crystal, symmetry, functional, result
Sr₈TiSn₃O₁₆, Immm, r²SCAN, unit cell volume 812.6 Å³; number of formula units Z 2; volume per atom 14.51 Å³
Ni₈GeSi₇, P1̄, r²SCAN, unit cell volume (32 atoms) 386.2 Å³; volume per atom 12.07 Å³
WMo₂O₇, P2₁/c, r2SCAN+rVV10, unit cell volume (Z = 4) 452.0 Å³
Ag₂SnF₆, P3̄1m, PET-MAD-S 1.6 (machine-learned potential), unit cell volume 138.3 Å³; number of formula units Z 1